First-principles data

Task: estimate the SevenNet-l3i5 (machine-learned potential) result for SnHfS3 (Pnma).
Answer: volume of the unit cell (Z = 4) 503.4 Å³

Task: estimate the AM05 result for Y2Sc2InN5 (#44).
Answer: volume of the unit cell 255.4 Å³ and number of atoms in the cell 20